Computed values

| Crystal | Symmetry | Method | Result |
|---|---|---|---|
| Ca$_2$SrBaSb$_2$ | I4mm | r2SCAN+SOC | volume of the conventional unit cell (12 atoms) 435.7 Å³ |
| U$_3$BC$_3$ | P4/nmm | r2SCAN meta-GGA | volume of the unit cell 194.9 Å³; number of formula units Z 2; volume per atom 13.92 Å³ |